DFT (r2SCAN) run on LiZnTlGeP4 (space group I-4) finished: cell volume V = 370.2 Å³, number of atoms in the cell = 16, volume per atom = 23.14 Å³
DFT (r2SCAN) run on SrPtSn2Ge (space group I4mm) finished: cell volume V (10 atoms) = 242.0 Å³
PET-OMat-S (machine-learned potential) run on CsRbTeI6 (space group F-43m) finished: cell volume V = 1742 Å³, number of formula units Z = 4, volume per atom = 48.39 Å³
r²SCAN+rVV10 run on AgCuMgSiTe4 (space group Pc) finished: cell volume V (Z = 2) = 464.2 Å³
DFT (r2SCAN) run on Sc3Mn2Si3 (space group Cmcm) finished: cell volume V (32 atoms) = 541.4 Å³
PBE+D3(BJ) run on In8Te3Se3S2 (space group Pm) finished: cell volume V = 491.3 Å³, number of formula units Z = 1
DFT (r2SCAN) run on KCo2Se2 (space group I4/mmm) (remark: doubtful: it relaxed to a cell whose proportions differ from the given one's by over 8%) finished: cell volume V = 208.3 Å³, number of formula units Z = 2
SevenNet-l3i5 (machine-learned potential) run on Zn8S7Se (space group P3m1) finished: cell volume V = 330.7 Å³, number of formula units Z = 1
DFT (r2SCAN) run on CaHfTeO6 (space group P312) finished: cell volume V (9 atoms) = 122.4 Å³, volume per atom = 13.60 Å³
PET-OMAD-S (machine-learned potential) run on Ba2PtGa (space group R3m) finished: cell volume V (hexagonal axes, 12 atoms) = 458.1 Å³, volume per atom = 38.17 Å³
PET-OMat-S (machine-learned potential) run on beta-brass (CuZn) (space group Pm-3m) finished: cell volume V = 25.92 Å³, number of formula units Z = 1, volume per atom = 12.96 Å³
vdW-DF-cx run on Li(NH3)I (space group Cmc2_1) finished: cell volume V = 391.0 Å³, number of formula units Z = 4